Simulation summary

| compound | symmetry | system | experiment | functional | remark | result |
|---|---|---|---|---|---|---|
| Pb3SSe2 | P2_1/m, no. 11 | (010) surface, 8.5-Å-thick slab | - | HSE06 | - | surface energy per unit area 0.24 J m-2 |
| Ga2Au2ScBa | P-3m1, no. 164 | - | - | PBEsol | - | ΔH_f -0.75 eV/atom |
| Ba2TiSi2O8(100)/beryllium oxide (10-10) heterointerface | - | - | - | r²SCAN+rVV10 with HSE06 band edges | - | band offset VBM(Ba2TiSi2O8) − VBM(BeO) -0.361 eV; band offset CBM(Ba2TiSi2O8) − CBM(BeO) -4.09 eV |
| HfSrNaSbO6 | F-43m, no. 216 | - | - | r2SCAN | - | E_above_hull 9 meV atom⁻¹; atomisation energy per atom 5.59 eV/atom; density ρ 6.49 g/cm^3; ΔH_f (incl. SOC) -2.706 eV/atom |
| lithium rhodanide | Pnma, no. 62 | - | - | r2SCAN | - | hole effective mass along b 0.54 m_e; hole eff. mass (c direction) 3.2 m_e; a-axis hole mass m_h,a 5.4 m_e |
| C8H10F2N6O3 | P-1 | - | - | r²SCAN+rVV10 | - | energy separation ΔE to the next valence band 0.04 eV |
| MnSb2H4F16 | P-1, no. 2 | - | - | r²SCAN+U+rVV10 | - | magnetization 0.22 T |
| NaP15 | P-1 | electrons | - | r²SCAN + SOC | - | Seebeck coefficient at 900 K and a carrier concentration of 1e+18 cm⁻³ -698 uV/K; Seebeck coefficient at 900 K and a carrier concentration of 1e+19 cm⁻³ -501 uV/K; Seebeck coefficient at 900 K and a carrier concentration of 1e+20 cm⁻³ -305 uV/K; Seebeck coefficient at 900 K and a carrier concentration of 1e+21 cm⁻³ -131 uV/K |
| Ca2Al2S5 | P-3m1 | - | - | HSE06 | - | calculated band-gap energy 2.64 eV |
| BeIrFe2 | Imma, no. 74 | - | - | r2SCAN | - | self-consistent r2SCAN anisotropy field 1.1 T; self-consistent r2SCAN magnetic hardness parameter 0.60; upper bound on (BH)_max from self-consistent r2SCAN 448 kJ/m³; μ_0M (r2SCAN) 1.50 T |
| PbCu2O2 | I41/amd | - | - | PBEsol+U | - | lowest zone-center optical phonon frequency (negative if imaginary) -167.8 cm⁻¹ |
| alpha-aluminum oxide | R-3c, no. 167 | vacancy–Zn defect pair (V(O)–Zn(Al)) | - | HSE06 | shallow levels aren't counted | highest stable charge state 2 e; lower limit of the stable charge-state range -1 e |
| scandium dioxide | P-1, no. 2 | uniaxially strained by +3% along [001], zero transverse strain | - | optB88-vdW | - | DOS near E_F (about ±0.2 eV) 0.331 states/eV per atom |
| Fr2KNiF6 | I4/mmm | - | - | r²SCAN+U | - | calculated band-gap energy 1.22 eV |
| Zn2MgS3 | Imm2, no. 44 | Fe incorporated on the Mg sublattice | - | r²SCAN with HSE06 band edges | - | charge-state transition level (+/0) referenced to the VBM 1.29 eV; charge-state transition level (+/0) under the CBM 2.40 eV; charge-state transition level (0/−) referenced to the VBM 3.23 eV; charge-state transition level (0/−) under the CBM 0.46 eV |
| La2As4O9 | P-1 | - | - | r2SCAN | - | ε_inf 3.71; index of refraction 1.93; optical anisotropy Δn 0.066; sub-bandgap reflectance 0.100; electronic polarisability 28.1 Å³ per formula unit; ω_LO,max 832 cm⁻¹ |
| GaCuLa | P6_3/mmc, no. 194 | - | - | r2SCAN | - | average QTAIM atomic volume of La 23.4 Å3; average QTAIM atomic volume of Cu 20.1 Å3; average QTAIM atomic volume of Ga 23.8 Å3 |
| LiRh2Zr | P4/mmm, no. 123 | - | - | SOGGA11 | - | lowest zone-center optical phonon frequency (negative if imaginary) 109.4 cm⁻¹ |
| double perovskite ReCoBa2O6 | - | - | - | r²SCAN+U | - | magnetic moment on the cobalt atom 2.60 μ_B; magnetic moment on the rhenium atom -0.40 μ_B |
| Mo8Ta | I4/mmm, no. 139 | - | - | SevenNet-0 (machine-learned potential) | - | compression modulus 236 GPa |
| eulytine-type BGO | - | - | band gap 4.1 eV (eulytite, 298 K, approximate value) | HSE06 | - | calculated band-gap energy 4.99 eV |
| In4PtPdBa2 | Amm2, no. 38 | - | - | PBEsol + SOC | - | plasma energy ħω_p 3.7 eV; ⟨v_F²⟩^(1/2) 0.58 ×10⁶ m/s; Fermi-level density of states g(E_F) summed over spin 0.39 per eV per atom; electron–phonon coupling constant λ 0.33; transport e-ph coupling strength (λ_tr) 0.33; phonon energy at which the cumulative transport electron-phonon coupling reaches half its total 8.9 meV |
| Ga3Pt4NiY2 | P-4m2, no. 115 | - | - | r2SCAN | - | optical reflectivity R at 450 nm 49 %; optical reflectivity R at 550 nm 57 %; optical reflectivity R at 633 nm 60 %; optical reflectivity R at 650 nm 60 % |
| PdFe3Ba2As4 | Ibam, no. 72 | double counting: fixed, bands: r2scan, kelvin: 600 | - | r²SCAN+DMFT at 600 K with a fixed double counting, paramagnetic | - | paramagnetic DMFT band gap 0.0 eV; maximum persistent local moment μ_loc (one Cartesian component, paramagnetic DMFT) 1.33 μ_B; largest equal-time local moment ⟨m_z²⟩^(1/2) from dynamical mean-field theory (DMFT) 2.23 μ_B |